First-principles data

SevenNet-0 (machine-learned potential) predicts that ordered In0.5Sc0.25Al0.25N (No. 156) has a unit cell volume (8 atoms) of 114.6 Å³.
PBE+D3(BJ) predicts that ZnSe (No. 180) has a unit cell volume of 122.2 Å³ and a number of atoms in the cell of 6.
DFT-r2SCAN gives Rh3Pd (No. 139) a unit cell volume of 111.9 Å³ and a number of formula units Z of 2.
DFT-r2SCAN gives CuAlO2 (No. 12) a unit cell volume of 79.21 Å³, a number of atoms in the cell of 8 and a volume per atom of 9.901 Å³.
DFT-PBEsol predicts that Sn2TaNbO7 (No. 8) has a unit cell volume of 304.0 Å³ and a number of formula units Z of 2.
DFT-PBEsol predicts that CaAuInGa (No. 12) has a unit cell volume (16 atoms) of 337.6 Å³.
HSE06+D3(BJ) gives PdSnS4 (C2/m) a unit cell volume of 233.4 Å³ and a number of formula units Z of 2.
DFT-r2SCAN gives CaMg4GeAs2 (No. 164) a unit cell volume of 187.3 Å³ and a number of atoms in the cell of 8.